Task: estimate the r²SCAN+SOC result for Ga₂CuAgO₄ [No. 187] (remark: The undoped crystal's own electrons and holes change the coefficient by 10 μV/K or more up to 10¹⁹ per cm³ at 600 K and up to 10²⁰ at 900 K, and the second set's often at heavier doping and lower temperature too. Those values, of which some even have their sign reversed, hang on the gap, and on giving electrons and holes the same relaxation time. r2SCAN usually makes a gap too narrow. HSE06 gives these bands a gap of 1.64 eV).
Answer: undoped electrical conductivity over relaxation time at 600 K 0.041 ×10¹⁸ per Ω m s and undoped electrical conductivity over relaxation time at 900 K 0.44 ×10¹⁸ per Ω m s

Task: estimate the r²SCAN+rVV10 result for ordered Ge₀.₅Si₀.₅Se₂ [No. 82].
Answer: density 4.38 g/cm3, energy above the lowest-energy combination of other phases -2 meV per atom and atomization energy per atom 3.69 eV per atom

Q: What does r²SCAN+rVV10 give for a-Hf₀.₅₈Al₀.₄₂OxNy (N/(N+O) = 0.39) (remark: a learned potential made the glass)?
A: The density is 7.632 g/cm3, the E is 164.803 GPa, the avg. CN of cations is 5.234, the average bond length is 2.035 Å and the formation energy per atom (E_form) is -2.696 eV per atom.

Task: estimate the r²SCAN+rVV10 with HSE06 band edges result for monolayer HfNBr stacked on monolayer PtSeS (remark: this method failed a lab check: barrier for holes).
Answer: hole barrier from PtSeS into HfNBr 0.288 eV

Q: What does r²SCAN+rVV10 give for NH₄PO₂F₂ [No. 62]?
A: The valence-band separation Ev1 − Ev2 is 0.00 eV.

Task: estimate the r²SCAN+U result for Fe₃Li₂O₅ [No. 52].
Answer: largest altermagnetic splitting between spin-up and spin-down bands 1.26 eV, mean altermagnetic band splitting 0.367 eV and energy by which the lowest altermagnetic ordering is favored over its best non-AM competitor 26.1 meV per magnetic atom

Q: What does r2SCAN give for Fe₆Hf₅Sc [No. 71]?
A: The ħω_p is 3.97 eV, the rms Fermi velocity ⟨v_F²⟩^(1/2) is 6.96 ×10⁵ m/s, the figure of merit ρ0λ is 21.9 ×10⁻¹⁶ Ω m², the lowest plasma frequency ωp is 3.78 eV, the maximum plasma frequency is 4.07 eV and the resistivity–mean free path product along the best axis is 20.6 ×10⁻¹⁶ Ω m².

Q: What does r2SCAN give for PdZn₄O₅ [No. 10]?
A: The rigidity modulus is 41 GPa and the E is 111 GPa.

Task: estimate the r²SCAN+rVV10 result for AsS2 [P21] (at 600 K).
Answer: κ_lat 0.89 W/m·K, lattice contribution to thermal conductivity in the isotopically pure limit 0.89 W/m·K, κph with boundary scattering for 100 nm grains 0.77 W/m·K, lattice thermal diffusivity 0.50 mm²/s, ρc_v 1.77 MJ/(m³ K) and anharmonic phonon linewidth as a percentage of phonon frequency (weighted by heat capacity) 4.4

Q: What does r2SCAN give for NpPtCaO₆ [No. 163]?
A: The mean Bader atomic volume of calcium is 12.2 Å3, the mean Bader atomic volume of platinum is 12.5 Å3, the mean Bader atomic volume of neptunium is 14.1 Å3 and the mean Bader atomic volume of oxygen is 14.3 Å3.

Q: What does r2SCAN give for Ni5Rh2Pt5 [C2/m]?
A: The stiffness matrix element C11 is 341 GPa, the stiffness matrix element C12 is 194 GPa, the stiffness matrix element C13 is 174 GPa, the stiffness matrix element C22 is 308 GPa, the stiffness matrix element C23 is 200 GPa and the stiffness matrix element C33 is 326 GPa.

Q: What does r2SCAN give for Ga₂Ge₂O₇ [No. 10]?
A: The atomic volume is 10.1 Å³/atom.